Simulation summary

r2SCAN gives Y₄RhSi (P4/mcc) a maximum local moment m_max of 0.16 Bohr magnetons, a volume magnetization μ0M of 0.13 T, an absolute spin polarisation at the Fermi level of 23 % and a lowest energy among non-FM spin configurations, referenced to FM of 23 meV per magnetic atom.

r2SCAN+rVV10 gives Rb₃AuPb₂Sn₂ (Pmmn) a ΔHf of -0.36 eV atom⁻¹.

r2SCAN gives Li₂RuSi (P4₂/mmc) a D_calc of 4.90 g/cm3, a cohesive energy of 3.87 eV atom⁻¹ and a DOS at the Fermi level of 0.344 per eV per atom.

LDA predicts that half-Heusler YNiSb (-1.5% uniaxial strain along [001]) has an elastic strain energy of 3.071 meV per atom and a uniaxial stress (+ tensile, − compressive) of -3.269 GPa.

r2SCAN gives SnNbS₄ (P3̄m1) a D_calc of 4.19 g/cm3, a decomposition energy (negative if stable) of 57 meV per atom, a cohesive energy of 4.38 eV atom⁻¹ and a DOS at the Fermi level of 0.25 per eV per atom.

PBEsol predicts that antifluorite magnesium germanide (Fm3̄m) has a GH of 42.79 GPa, an isotropic Young's modulus in the Voigt–Reuss–Hill (VRH) scheme of 101.3 GPa, a stiffness matrix element C11 of 113.0 GPa, a stiffness matrix element C12 of 23.71 GPa, a stiffness matrix element C44 of 41.61 GPa and a Poisson's ratio from the Hill-averaged bulk and shear moduli of 0.184. In experiments on it, the shear modulus is 46.8 GPa (Voigt average from measured stiffnesses), the C11 is 117.9 GPa, the C12 is 23 GPa and the C44 is 46.5 GPa.

r2SCAN, from the optical spectrum gives LiCaCd (Imma) a conduction-electron plasma energy of 5.41 eV.

HSE06@PBE predicts that ordered Sn₀.₇₅Ge₀.₂₅O₂ (C2/m) has a calculated Eg (direct) of 2.314 eV.